{"compound": "SrAl12O19(10-10)", "space_group": "No. 194", "system": "terminated by Sr (out of SrAl6O2) over O, a half layer of O, Al6O2 (out of SrAl6O2) and 2 O", "method": "r²SCAN", "occupied surface-state energy relative to the VBM [eV]": 0.78, "surface LUMO depth below the bulk conduction band minimum [eV]": 1.13, "mean in-plane tensile surface stress [N/m]": 2.8}